N12 gives TiCl2I in Cmcm (remark: doubtful: the cell's symmetry or starting geometry may have kept it from a lower structure) a magnetic moment of 0.16 μB/formula unit.
r2SCAN+rVV10 gives C14H10CuN4O6S2 in No. 2 a magnetic moment per formula unit of 0.00 μB.
r2SCAN gives Co6Fe9B2 in No. 141 a net moment of 35.93 μB/formula unit.
PBEsol predicts that NiRh4 in No. 12 (remark: another spin order may be lower) has a total magnetic moment of 0.65 μB per formula unit.
r2SCAN predicts that BaGeN2 in No. 64 has a total magnetic moment per formula unit of 0.00 μB.
r2SCAN predicts that Rh4PrB4 in No. 137 (remark: 4f moments left out) has a M_tot per f.u. of 0.00 μ_B.
PBEsol predicts that Nd2Ni2GeSi in P-6m2 (remark: doubtful; another spin order may be lower) has a magnetic moment of 6.69 μB per formula unit.
r2SCAN+rVV10 predicts that Li7MgSi8O7N9 in P1 has a total spin moment per formula unit of 0.00 μB.